First-principles data

With MEAM (force field), we obtain for hcp Ag (#194) (relaxed from hcp) a total energy with respect to the face-centered cubic phase of 4.61 meV/atom.